Calculated properties

At the r2SCAN+rVV10 level, Ca3TeSe2 (space group P-3m1) shows an elastic constant (C11) of 91.0 GPa, an elastic constant (C12) of 24.7 GPa, an elastic constant (C13) of 31.8 GPa, an elastic constant (C33) of 84.2 GPa, an elastic constant (C44) of 40.7 GPa and an elastic constant (C14) of 9.5 GPa.

According to r2SCAN, lanthanum nickel borocarbide (space group I4/mmm) has an elastic constant (C11) of 279 GPa, an elastic constant (C12) of 120 GPa, an elastic constant (C13) of 131 GPa, an elastic constant (C33) of 244 GPa, an elastic constant (C44) of 58.0 GPa and an elastic constant (C66) of 101 GPa.